DFT results

Ba₄DyO(BO₃)₃ (Cm), (010) slab, atoms: as cut by r2SCAN+rVV10 (remark: from the mean of two faces 1.7 eV apart; 4f levels left out) → surface ionisation energy I at the semilocal level 6.12 eV, surface electron affinity χ from a semilocal functional 1.87 eV
CdGa₄As₄Se (R3m), (112̄0) slab by DFT (r2SCAN) → surface ionisation energy I at the semilocal level 5.19 eV, surface electron affinity χ from a semilocal functional 4.44 eV
TlErTe₂ (R3̄m), (101̄4) slab, atoms: as cut by r2SCAN+rVV10 (remark: 4f levels left out) → surface ionisation energy I at the semilocal level 3.69 eV, surface electron affinity χ from a semilocal functional 2.94 eV